Simulation summary

LDA predicts that Rb2AgTeH [P4/mmm] has a volume of the unit cell of 136.2 Å³ and a number of formula units Z of 1.
vdW-DF-cx predicts that intermetallic Sc3Sn [#221] has a unit-cell volume (Z = 1) of 88.43 Å³.